Computed values

[HSE06@PBE] vacancy-ordered double perovskite Cs2TeI6: computed band gap = 1.76 eV; vs expt.: optical gap = 1.59 eV (approximate, UV-visible diffuse reflectance)